## RbTiO(NO$_{3}$)$_{3}$ [P2$_{1}$]
at 0 K, r2SCAN+rVV10 results
max. clamped EO coefficient r$_{ij}$: 38.20 pm/V
maximum clamped electro-optic figure of merit n³r: 172.9 pm/V
n³r^S/ε in the optimum orientation (ε ∥ applied field): 22.72 pm/V